Computed values

strontium tantalum oxynitride (Cc, No. 9) was studied in r²SCAN, where its highest phonon frequency equals 1017 cm-1, its highest longitudinal phonon frequency at gamma equals 1017 cm-1, its mean phonon frequency equals 323 cm-1, its Debye temperature of the mean phonon frequency equals 619 K and its zero point energy equals 60.0 meV/atom.
Within HSE06, the Ca-H pair (Ca_{Hf}–H_{i}) in monoclinic hafnium oxide (P21/c, No. 14) is found to have a binding energy (positive if they attract) (Fermi level at mid-gap) of 0.88 eV and a binding energy (positive if they attract) (Fermi level at the conduction band's bottom) of -0.20 eV.